Formula; Space group; Functional; Remark; Result
Ba2Mn2Bi2O; P6_3/mmc; r2SCAN+rVV10; -; total magnetic moment 0.00 μB/formula unit
BaBi3O4SeI; Pm; r²SCAN; -; magnetic moment 0.00 μB/formula unit
Cs3Bi; Fm-3m; r2SCAN+rVV10; -; total spin moment 0.00 μB per formula unit
Fe2Rh7Pt2; P-1; r²SCAN; -; magnetic moment 0.00 μB per formula unit
TlLa8Ga3N12; P-1; r2SCAN+rVV10; -; total magnetic moment per formula unit 0.00 μB
NaAgAs; Imm2; r²SCAN; -; net moment per formula unit 0.00 μB
AgCuGa2Te2S2; C2; r2SCAN+rVV10; -; magnetic moment 0.00 μB/formula unit
Nb4TlS2; I4/mmm; r²SCAN; -; total spin moment 0.00 μB per formula unit
Ba4SiAs4; P-43n; r2SCAN+rVV10; -; total magnetic moment 0.00 μB per formula unit
PrPdHg5; P4/mmm; r²SCAN; 4f moments left out; magnetic moment 0.00 μB/formula unit
TeSO5; P-1; HSE; -; net magnetic moment 0.00 μB per formula unit
Ti2TaAgCd; Fmm2; r²SCAN; the magnetic order is undecided; total magnetic moment 0.06 μB per formula unit
MgCdS2; P-4m2; HSE06+D3; -; magnetic moment per formula unit 0.00 μB
FeTaV2O8; P2/m; r2SCAN+U; the magnetic order is undecided; magnetic moment 3.0 μB/formula unit
Mg2HgS3; Fdd2; r²SCAN; -; net magnetic moment 0.00 μB/formula unit
SrCu7O12; Im-3; r²SCAN; -; total magnetic moment 0.00 μB per formula unit